First-principles data

MnZnB (space group #63) / r2SCAN / formation energy: -0.22 eV/atom
La4Pt2Cu5 (space group #10) / r2SCAN / formation energy: -0.44 eV/atom
Ti4WN5 (space group #139) / MACE-MPA-0 (machine-learned potential) / formation energy: -1.44 eV/atom
Ba4Mg3Zn2 (space group #12) / r2SCAN / formation energy: -0.09 eV/atom
K3HSe2O8 (space group #15) / r2SCAN+rVV10 / formation energy: -1.42 eV/atom
Zr3Rh2Si3 (space group Cmcm) / r2SCAN / formation energy: -1.10 eV/atom
Ag2SiTe3 (space group #44) / revTPSS (remark: doubtful: it includes the strain energy of another functional's geometry) / formation energy: 0.05 eV/atom
MgCdZn4Te6 (space group #156) / r2SCAN+D3(BJ) / formation energy: -0.59 eV/atom